Calculated properties

Q: What does HSE06 give for C_O-C_O in monoclinic gallium oxide (remark: C_O–C_O(+6) may not be converged; the host may rearrange around C_O–C_O(+6); shallow levels aren't counted)?
A: The highest stable charge is 6 e.

Q: What does HSE06 give for Al_Sc in cubic scandium oxide (space group No. 206) (remark: shallow levels aren't counted)?
A: The highest stable charge is 1 e and the lowest stable charge is -1 e.